Q: What does r²SCAN give for Mg2TiRh5B2 in P4/mbm?
A: The plasma frequency ωp is 3.6 eV, the rms Fermi velocity is 0.55 ×10⁶ m/s, the Allen–Dynes logarithmically averaged phonon energy is 22 meV, the α²F(ω)/ω-weighted RMS phonon energy is 31 meV, the λ⟨(ħω)²⟩ is 150 meV² and the phonon energy ħω where cumulative λ(ω) reaches λ/2 is 20 meV.

Task: estimate the r²SCAN result for MgCuAgGa in F-43m.
Answer: Fermi-level DOS projected onto Cu 3d orbitals (per eV per Cu atom) 0.059, Fermi-level DOS projected onto Ag 4d orbitals (per eV per Ag atom) 0.040, Fermi-level DOS projected onto Ga 4s orbitals (per eV per Ga atom) 0.060 and Fermi-level DOS projected onto Ga 4p orbitals (per eV per Ga atom) 0.42

Q: What does r²SCAN+D3(BJ)-ATM give for MgSc2SiN4 in I-42m?
A: The formation enthalpy is -1.56 eV per atom.

Task: estimate the r²SCAN result for F4Hf in No. 15.
Answer: K/G 1.71, longitudinal sound velocity vL 6.14 km/s, transverse elastic wave velocity vt 3.52 km/s, average acoustic velocity 3.91 km/s, Debye temperature (ΘD) 508 K and glass limit of κ_lat 1.4 W m⁻¹ K⁻¹

Task: estimate the r²SCAN result for CoB in Pnma.
Answer: D_calc 7.67 g/cm^3, energy above the convex hull of competing phases -128 meV per atom, energy of cohesion 5.75 eV per atom and density of states at the Fermi level 0.11 per eV per atom
In experiments on it, the density is 7.25 g/cm³ (291 K).

Task: estimate the r²SCAN result for AgTi5Zn4 in No. 123.
Answer: Fermi-level DOS projected onto Ti 3d orbitals (per eV per Ti atom) 0.84, Fermi-level DOS projected onto Ag 4d orbitals (per eV per Ag atom) 0.075 and Fermi-level DOS projected onto Zn 3d orbitals (per eV per Zn atom) 0.015

Q: What does r²SCAN give for CdO2Zn in No. 33?
A: The √⟨u_a²⟩ of O at 298 K is 0.099 Å, the b-axis RMS displacement of O at 298 K is 0.097 Å and the √⟨u_c²⟩ of O at 298 K is 0.106 Å.

Q: What does r²SCAN+rVV10 shifted to the HSE06 gap give for GeK2MgTe4 in No. 121?
A: The calculated optical absorption onset relative to Eg is 0.84 eV, the energy at which direct absorption first reaches 10 per micrometre is 2.54 eV, the direct absorption coefficient at 589 nm is 0.73 per μm and the limiting efficiency of a 0.5-micrometre-thick solar cell based on the direct absorption spectrum is 12.7 %.

Q: What does r²SCAN give for Ni4Cu5Al3 in P3m1?
A: The formation enthalpy is -0.28 eV per atom.

Task: estimate the r²SCAN shifted to the HSE06 gap result for Bi2O7Pt2 pyrochlore.
Answer: direct absorption coefficient at 589 nm 0.00 per μm and limiting efficiency of a 0.5-micrometre-thick solar cell based on the direct absorption spectrum 11.6 %

Q: What does r²SCAN give for the (111) surface plane of Ca3F8Sr in No. 221 (top layer 4 F, then SrCa3)?
A: The surface formation energy is 0.46 J m⁻².

Q: What does r²SCAN+rVV10 with HSE06 band edges give for the tetragonal SrGa4(103)/orthorhombic AlInN2(110) [wurtzite (10-10)] contact (remark: this method failed a lab check: a barrier's change between two metals on one substrate)?
A: The electron barrier height is 0.27 eV and the hole barrier height is 2.24 eV.